Calculations on Co3PtN in Pm-3m (+1% biaxial strain in the (001) plane) with PBEsol+DMFT yield a linear specific heat coefficient γ of 92.50 mJ/(mol K²).
With DFT (r2SCAN), we obtain for CaYRh2In4 in Amm2 an E_hull of 4 meV/atom, a cohesive energy (E_coh) of 4.01 eV per atom, a DOS(E_F) of 0.48 per eV per atom, an unenhanced Sommerfeld coefficient γ of 9.04 mJ/(mol K²) and a mass per unit volume of 7.54 g/cm^3.
With r2SCAN+U+rVV10, we obtain for Cs2AgCu2Br6 in C2/m an E_hull of 37 meV/atom, a DOS(E_F) of 0.21 per eV per atom, an unenhanced Sommerfeld coefficient γ of 5.5 mJ/(mol K²) and a mass per unit volume of 4.80 g/cm^3.
With DFT (r2SCAN), we obtain for a-B13Co76Zr11 (remark: a learned potential made the glass) a vibrational contribution to the entropy at room temperature of 3.36 k_B per atom and a zero point energy E_ZP of 42.5 meV/atom.
Calculations on NiPtAu2 in P2/m with PBEsol+DMFT yield a linear specific heat coefficient γ of 13.464 mJ/(mol K²).
In experiments on GeP (tetragonal high-pressure phase (distorted NaCl), quenched, I4mm), the density is 4.9 g/cm³ (X-ray density). Calculations on GeP in P-3m1 with r2SCAN+rVV10 yield an E_hull of 78 meV/atom, a cohesive energy (E_coh) of 3.75 eV per atom, a DOS(E_F) of 0.18 per eV per atom, an unenhanced Sommerfeld coefficient γ of 0.84 mJ/(mol K²) and a mass per unit volume of 4.39 g/cm^3.
With DFT (r2SCAN), we obtain for Ti2RhCu in P4/mmm an E_hull of 65 meV/atom, a cohesive energy (E_coh) of 5.12 eV per atom, a DOS(E_F) of 0.64 per eV per atom, an unenhanced Sommerfeld coefficient γ of 6.00 mJ/(mol K²) and a mass per unit volume of 7.50 g/cm^3.
With DFT (r2SCAN), we obtain for Sc3MgPt4 in P4/mmm an E_hull of 11 meV/atom, a cohesive energy (E_coh) of 5.78 eV per atom, a DOS(E_F) of 0.49 per eV per atom, an unenhanced Sommerfeld coefficient γ of 9.20 mJ/(mol K²), a mass per unit volume of 11.34 g/cm^3 and a ΔH_f (incl. SOC) of -1.188 eV per atom.